Formula; Space group; Method; Result
PtAu5Zn8; I-4; r2SCAN meta-GGA; "cell volume V 454.4 Å³; number of atoms in the cell 28"
HfSiO4; I41/amd; MACE-MPA-0+D3(BJ) (machine-learned potential); "volume of the conventional unit cell (Z = 4) 260.4 Å³; volume per atom 10.85 Å³"